Ba4PtGa3 (Pmm2) was studied in r²SCAN, where its resistivity rise at 300 K equals 0.34 % per K, its resistivity at 77 K equals 50 μΩ cm, its resistivity of 8nm wire along best of three axes at 300 K equals 140 μΩ cm, its current weighted mean free path at 300 K equals 1.3 nm, its Drude lifetime at 300 K equals 3.8 fs and its electronic thermal conductivity by Wiedemann Franz at 300 K equals 3.4 W/(m K).
Within r²SCAN, BiNbSe<sub>2</sub> (R-3m) is found to have a resistivity times mean free path along worst axis of 34.7 ×10⁻¹⁶ Ω m².
Al<sub>12</sub>O<sub>19</sub>Sr (P6<sub>3</sub>/mmc) was studied in HSE06, where its calculated least direct gap equals 6.57 eV. As measured, Al12O19Sr (P63/mmc) has a band gap of 7.6 eV (magnetoplumbite, approximate).
Within r²SCAN, PdSb<sub>2</sub>Tb (P4/nmm) is found to have a shear modulus of 30.7 GPa, a Young's modulus of 81.1 GPa, a Poisson ratio of 0.32, a density of 8.99 g/cm³, a hydrostatic bulk modulus of 75.1 GPa and a universal anisotropy index of 0.06.